{"compound": "NbFeCo4 intermetallic", "space_group": "F-43m", "method": "PET-OMat-S (machine-learned potential)", "unit cell volume (24 atoms) [Å³]": 293.8, "volume per atom [Å³]": 12.24}
{"compound": "SiSe2", "space_group": "I4/mcm", "method": "PBEsol+D3(BJ)", "remark": "doubtful: it relaxed to a cell whose proportions differ from the given one's by over 8%", "conventional cell volume [Å³]": 324.3, "number of formula units Z": 4}
{"compound": "InAl2N3 (indium aluminum nitride)", "space_group": "P6_3mc", "method": "PET-MAD-S 1.6+D3(BJ) (machine-learned potential)", "volume of the unit cell (12 atoms) [Å³]": 143.4, "volume per atom [Å³]": 11.95}
{"compound": "KZnInCl6", "space_group": "C2", "method": "r2SCAN meta-GGA", "unit cell volume (Z = 2) [Å³]": 500.8}
{"compound": "CaMoN2 (calcium molybdenum nitride)", "space_group": "P6_3/mmc", "method": "AM05", "unit cell volume (Z = 2) [Å³]": 87.86}
{"compound": "LiZnH2 (lithium zinc hydride)", "space_group": "P4/mmm", "method": "PET-OMAD-S (machine-learned potential)", "cell volume V (Z = 1) [Å³]": 35.84, "volume per atom [Å³]": 8.960}
{"compound": "ordered GaTe0.5S0.5", "space_group": "P6_3mc", "method": "r2SCAN+D3(BJ)", "cell volume V [Å³]": 207.2, "number of atoms in the cell": 8}
{"compound": "LaRuSn intermetallic", "space_group": "C2/m", "method": "DFT (PBEsol)", "cell volume V (Z = 4) [Å³]": 278.8}